Simulation summary

Q: What does r2SCAN+rVV10 give for HgGe2S2 (space group R-3m)?
A: The energy of formation is -0.2 eV/atom.

Task: estimate the PBEsol result for Mn2Rh4NiPd (space group Cmmm).
Answer: energy of formation -0.1 eV/atom

Task: estimate the r2SCAN+rVV10 result for cesium lithium ruthenium iodide (Cs₂LiRuI₆) (space group P3̄m1, trigonal).
Answer: energy of formation -1.1 eV/atom

Task: estimate the r2SCAN+rVV10 result for potassium copper uranium sulfide (K₂CuU₃S₈) (space group R3m, rhombohedral).
Answer: energy of formation -1.5 eV/atom

Task: estimate the r2SCAN+rVV10 result for C₈H₁₈N₃OP (space group P1̄, triclinic).
Answer: energy of formation -0.2 eV/atom

Task: estimate the r2SCAN result for intermetallic TaPt (space group P4/mmm, tetragonal).
Answer: energy of formation -0.7 eV/atom

Q: What does r2SCAN give for intermetallic TaNb₃Mo (space group P1̄, triclinic)?
A: The energy of formation is -0.1 eV/atom.

Q: What does r2SCAN+rVV10 give for potassium samarium yttrium selenide (K₃Sm₂YSe₆) (space group C2/m, monoclinic)?
A: The energy of formation is -2.1 eV/atom.

Q: What does r2SCAN give for a random alloy of Ga0.891Al0.109As (space group F-43m)?
A: The energy of formation is -0.5 eV/atom.

Task: estimate the r2SCAN result for cesium silver cerium fluoride (CsAg₂CeF₈) (space group I422, tetragonal).
Answer: energy of formation -2.7 eV/atom

Q: What does r2SCAN give for intermetallic MgSc₂In (space group P4/mmm, tetragonal)?
A: The energy of formation is -0.4 eV/atom.

Q: What does r2SCAN give for Mg15MoSi16O48 (space group Cm)?
A: The energy of formation is -2.7 eV/atom.

Q: What does r2SCAN+rVV10 give for CeGdO2I2 (space group P4mm)?
A: The energy of formation is -3.0 eV/atom.

Task: estimate the PBEsol result for AuInTeSe (space group P4mm).
Answer: energy of formation -0.2 eV/atom

Q: What does PBEsol give for ordered Hf₀.₅Zr₀.₅Be₂ (space group P6/mmm, hexagonal)?
A: The energy of formation is -0.2 eV/atom.

Task: estimate the r2SCAN result for gold bismuth antimonide (Au₄BiSb) (space group Amm2, orthorhombic).
Answer: energy of formation 0.1 eV/atom

Task: estimate the PBEsol result for Th₄N₄ClF₃ (space group Cm, monoclinic).
Answer: energy of formation -2.7 eV/atom

Task: estimate the r2SCAN+rVV10 result for In₃ICl₂ (space group I4/mmm, tetragonal).
Answer: energy of formation -0.7 eV/atom

Task: estimate the r2SCAN+U result for Co₈GaB₁₅O₃₂ (space group P1, triclinic).
Answer: energy of formation -2.2 eV/atom

Task: estimate the SevenNet-l3i5 (machine-learned potential) result for Hf₅C₄O (space group R3̄m, rhombohedral).
Answer: energy of formation -1.3 eV/atom

Q: What does r2SCAN give for lanthanum yttrium oxide (La₁₁Y₅O₂₄) (space group C2, monoclinic)?
A: The energy of formation is -3.7 eV/atom.

Q: What does r2SCAN give for CuGaSeS (space group Cc, monoclinic)?
A: The energy of formation is -0.6 eV/atom.

Task: estimate the r2SCAN+rVV10 result for Ca3As2P (space group P-62m).
Answer: energy of formation -1.3 eV/atom

Q: What does r2SCAN+rVV10 give for TcBr3 (space group P63/mcm)?
A: The energy of formation is -0.5 eV/atom.